C13H14O4 in P-1 / r2SCAN+rVV10 / elastic constant (C44) 5.2 GPa / elastic constant (C55) 4.4 GPa / elastic constant (C66) 9.5 GPa / elastic constant (C14) 1.2 GPa / elastic constant (C15) 1.5 GPa / elastic constant (C16) -1.4 GPa
Cs2HfMo3O12 in No. 15 / r²SCAN / elastic constant (C44) 23.0 GPa / elastic constant (C55) 12.1 GPa / elastic constant (C66) 7.1 GPa / elastic constant (C15) 0.3 GPa / elastic constant (C25) -3.2 GPa / elastic constant (C35) -6.0 GPa